Computed values

Li₂PuSe₃ (C2/m, #12); r2SCAN meta-GGA; convex hull distance ΔE_hull 18 meV atom⁻¹; atomisation energy per atom 3.86 eV per atom; ρ_calc 6.02 g/cm^3; formation energy per atom including spin-orbit coupling -1.540 eV per atom
K2CuBr5 (I4mm); r2SCAN+rVV10; convex hull distance ΔE_hull 42 meV atom⁻¹; atomisation energy per atom 2.79 eV per atom; ρ_calc 3.67 g/cm^3
Mg₃AsN (P4/mbm, #127); r2SCAN meta-GGA; convex hull distance ΔE_hull 0.0 meV atom⁻¹; atomisation energy per atom 3.45 eV per atom; ρ_calc 3.61 g/cm^3
Cs₃Ba₂USe₆ (C2/m, #12); r2SCAN+rVV10; convex hull distance ΔE_hull 0.0 meV atom⁻¹; atomisation energy per atom 4.24 eV per atom; ρ_calc 5.14 g/cm^3; formation energy per atom including spin-orbit coupling -1.834 eV per atom
Rb₂Na₄Be₂O₅ (P4₂/mnm, #136); r2SCAN meta-GGA; convex hull distance ΔE_hull 0.0 meV atom⁻¹; atomisation energy per atom 4.02 eV per atom; ρ_calc 3.29 g/cm^3
Rb₃HfS₃ (C2/m, #12); r2SCAN+rVV10; convex hull distance ΔE_hull 56 meV atom⁻¹; atomisation energy per atom 4.13 eV per atom; ρ_calc 3.85 g/cm^3; formation energy per atom including spin-orbit coupling -1.496 eV per atom
C₄H₁₁NO₂ (P2₁/c, #14); r2SCAN+rVV10; convex hull distance ΔE_hull 115 meV atom⁻¹; atomisation energy per atom 4.12 eV per atom; ρ_calc 1.31 g/cm^3
BaAg₂SiTe₃Se (P1, #1); r2SCAN+rVV10; convex hull distance ΔE_hull 35 meV atom⁻¹; atomisation energy per atom 3.63 eV per atom; ρ_calc 5.83 g/cm^3; formation energy per atom including spin-orbit coupling -0.675 eV per atom
Y₃Sc₂Ga₃O₁₂ garnet; r2SCAN meta-GGA; convex hull distance ΔE_hull 0.0 meV atom⁻¹; atomisation energy per atom 6.41 eV per atom; ρ_calc 5.18 g/cm^3; vs experiment: density 5.2 g/cm³ (garnet, single crystal, undoped)
K₂SbBr₅ (C2, #5); r2SCAN+rVV10; convex hull distance ΔE_hull 69 meV atom⁻¹; atomisation energy per atom 2.79 eV per atom; ρ_calc 3.09 g/cm^3; formation energy per atom including spin-orbit coupling -1.278 eV per atom
Rb₂KCrI₆ (R3̄, #148); r2SCAN+U+rVV10; convex hull distance ΔE_hull 39 meV atom⁻¹; ρ_calc 4.08 g/cm^3; formation energy per atom including spin-orbit coupling -1.197 eV per atom